Within PET-OMat-S (machine-learned potential), GaIr₂Hf (space group I4/mmm, no. 139) is found to have an E_form of -0.81 eV/atom.
Within r²SCAN+U+rVV10 shifted to the HSE06 gap, Fe₂AgI₂Br₆ (space group P1̄, no. 2) is found to have a theoretical absorption edge offset above E_g of 0.00 eV, a direct absorption onset at α = 10 μm⁻¹ of 1.10 eV, an α_direct at λ = 589 nm of 22 per μm and a theoretical maximum power conversion efficiency of a 0.5 μm thick solar cell from direct absorption of 33.0 %.
Within r²SCAN, Ga₆MnSm₂ (space group Fm3̄m, no. 225) is found to have a CIELAB lightness L* of 79, an a* (CIELAB colour) of 1, a CIE b* of 1 and a metric chroma C*_ab of 1.
Os₃Ru (space group P6₃/mmc, no. 194) was studied in r²SCAN, where its volume per atom equals 13.9 Å3/atom.
Within r²SCAN, GaCo₂Fe₈ (space group C2/m, no. 12) is found to have a bulk modulus B of 175 GPa.
Holes in Al2BiAs (space group I-42d) was studied in r²SCAN + SOC (remark: The undoped crystal's own electrons and holes change the coefficient by 10 μV/K or more up to 10¹⁸ per cm³ at 900 K, and the second set's often at heavier doping and lower temperature too. Those values hang on the gap, and on giving electrons and holes the same relaxation time. r2SCAN usually makes a gap too narrow. HSE06 gives these bands a gap of 1.08 eV), where its Seebeck coefficient S at T = 600 K and doping concentration 1e+18 cm⁻³ equals 543 μV K⁻¹, its Seebeck coefficient S at T = 600 K and doping concentration 1e+19 cm⁻³ equals 350 μV K⁻¹, its Seebeck coefficient S at T = 600 K and doping concentration 1e+20 cm⁻³ equals 178 μV K⁻¹ and its Seebeck coefficient S at T = 600 K and doping concentration 1e+21 cm⁻³ equals 65 μV K⁻¹.
ZnAg₂SiTe₄ (space group I4̄, no. 82) was studied in HSE06, where its theoretical minimum vertical gap between the valence and conduction bands equals 1.52 eV.
Within SevenNet-0 (machine-learned potential), InAuNiPd (space group Pmmm, no. 47) (-1% biaxial strain in the (001) plane) (remark: doubtful: it relaxed to a cell whose proportions differ from the given one's by over 8%) is found to have a lowest Γ-point phonon frequency excluding acoustic modes (imaginary reported as negative) of 53.06 cm^-1.
Within r²SCAN with HSE06 band edges, the B_N defect in beta-silicon nitride (site 2c at 1/3 2/3 0.25) is found to have a number of unpaired electrons in the +2 charge state of 2, a number of unpaired electrons in the +1 charge state of 1, a number of unpaired electrons in the 0 charge state of 0.00, a number of unpaired electrons in the -1 charge state of 1 and a number of unpaired electrons in the -2 charge state of 0.00.
Within HSE06, In₄AuAg (space group Ama2, no. 40) (remark: doubtful: it includes the strain energy of another functional's geometry) is found to have an E_form of -0.07 eV/atom.
Ge2SiN4 (space group I-42d) (+1% uniaxial strain along [001]) was studied in GW (G0W0@r²SCAN), where its theoretical VBM–CBM gap equals 4.55 eV.
Ga₂Ag₂SSe₃ (space group C2, no. 5) was studied in BEEF-vdW, where its energy at which optical absorption first reaches 10 per micrometre equals 2.169 eV, its reflectance R at λ = 589 nm equals 29.30 %, its n(589 nm) equals 3.305, its absorption index k at 589 nm equals 0.408, its n(193 nm) equals 2.086 and its absorption index k at 193 nm equals 2.027.
The Ni_Rh defect in CoRhLa₆ (space group R3̄, no. 148) (1 in 4) was studied in BLYP (remark: doubtful: it includes the strain energy of another functional's geometry), where its substitutional energy equals 1.36 eV.
Within r²SCAN+rVV10, Pa₃LiRb₄S₈ (space group R3̄m, no. 166) is found to have a mean Rb Bader volume of 27.3 Å³, a mean Li Bader volume of 4.3 Å³, a mean Pa Bader volume of 20.7 Å³ and a mean S Bader volume of 32.6 Å³.
Within r²SCAN+rVV10, C₄H₄N₄O₈ (space group P1̄, no. 2) is found to have a closest C–H contact distance of 1.09 Å, a closest O–N contact distance of 1.21 Å and a closest C–N contact distance of 1.51 Å.
Within r²SCAN, Mg16VAl12 (space group R3m) is found to have a partial DOS of V 3d states at E_F per eV and V atom of 1.00 and a partial DOS of Al 3p states at E_F per eV and Al atom of 0.28.
The (21-34) surface of Y6SbO12 (space group R-3) (ending in YO3 over Y4SbO6) was studied in r²SCAN, where its work function Φ equals 5.41 eV.
Within PBEsol, Cu₄Ta₅Ge₄ (space group I4/m, no. 87) is found to have a lowest Γ-point phonon frequency excluding acoustic modes (imaginary reported as negative) of 79.59 cm^-1.
ZnYCsBr₆ (space group P312, no. 149) was studied in r²SCAN+rVV10, where its ΔE_hull equals 68 meV/atom, its E_coh equals 3.46 eV/atom and its mass per unit volume equals 3.75 g/cm3.
Within HSE06, Pu₂SmO₆ (space group P3̄m1, no. 164) (remark: 4f levels left out) is found to have a theoretical VBM–CBM gap of 0.00 eV.
Au₂AgMg₃Sc₂ (space group P4̄m2, no. 115) was studied in r²SCAN, where its scandium electric field gradient (V_zz) equals -0.49 ×10²¹ V/m², its Sc-site field-gradient asymmetry parameter equals 0.67, its magnitude of e²qQ/h at the Sc site equals 2.61 MHz, its frequency of the uppermost Sc NQR line equals 0.534 MHz, its silver electric field gradient (V_zz) equals 0.77 ×10²¹ V/m² and its Ag-site field-gradient asymmetry parameter equals 0.00.
Within r²SCAN, SrCaRu2Al2B (space group I4mm) is found to have a mass per unit volume of 4.53 g/cm3, a ΔE vs. competing phases of 42 meV/atom, an E_coh of 4.73 eV/atom and a density of states at the Fermi level of 0.41 per eV per atom.
Within r²SCAN with HSE06 band edges, the Co_Ta defect in M-yttrium tantalate is found to have a zero-phonon line for electron capture in charge state -1 of 3.26 eV, a relaxation energy E_rel (electron capture, initial charge -1) of 0.89 eV, a mean phonon energy of the q → q − 1 electron-capture transition with q = -1 of 69 meV, a HR factor S, lower limit (e⁻ capture, charge state -1) of 12.9, a classical ΔE_b for nonradiative electron capture at charge -1 of 1.58 eV and an emission maximum assuming radiative electron capture by a center of charge -1 of 2.37 eV.
TlKI₂ (space group R3m, no. 160) was studied in PBEsol, where its lowest Γ-point phonon frequency excluding acoustic modes (imaginary reported as negative) equals 43.06 cm^-1, its average high-frequency dielectric constant equals 4.141, its mean long-wavelength refractive index equals 2.035 and its birefringence Δn (n_e − n_o) equals -0.019.
Within r²SCAN+U, Fe₈Sr₈O₂₃ (space group I4/mmm, no. 139) is found to have a ρ × λ (worst axis) of 96.1 ×10⁻¹⁶ Ω m² and a spin polarization of the current of 100 %.
Within r²SCAN with HSE06 band edges, the H_O defect in rutile titanium dioxide (remark: further charges may be stable) is found to have a (+/0) CTL above the VBM of 3.20 eV and a (+/0) CTL below the CBM of 0.18 eV. Experiment gives TiO2 (phase not stated) a defect level below the conduction band of 20 meV (for H, shallow donor).
Al₃Cu₄ (space group R3̄, no. 148) was studied in r²SCAN, where its partial DOS of Cu 3d states at E_F per eV and Cu atom equals 0.039 and its partial DOS of Al 3p states at E_F per eV and Al atom equals 0.17.
Pm-3m PdCu3(110) on P63/mmc SrIn2P2(0001) was studied in r²SCAN+rVV10 (remark: this method failed a lab check: work of separation), where its work per unit area to separate the interface into two free surfaces equals 2.69 J/m2.
Within r²SCAN, Pd₆MnGe (space group P4/mmm, no. 123) is found to have a single-crystal elastic constant C11 of 197 GPa, a single-crystal elastic constant C12 of 153 GPa, a single-crystal elastic constant C13 of 154 GPa, a single-crystal elastic constant C33 of 195 GPa, a single-crystal elastic constant C44 of 72.5 GPa and a single-crystal elastic constant C66 of 67.9 GPa.
ZnLaGeH (space group P3m1, no. 156) (temperature: 300) was studied in HSE06, where its c-axis κ_l at T = 300 K obtained by solving the BTE at the HSE06 level equals 6.35 W/(m K).
Within r²SCAN+rVV10, for the best-conducting or the mean polarisation, 4Ha-tantalum diselenide is found to have a ħω_p of the lowest plasmon (most conductive polarisation or polarisation average) of 0.69 eV.
Within r²SCAN, Li2PtIn (space group P4/nmm) is found to have a net magnetic moment μ of 0.00 μB/atom.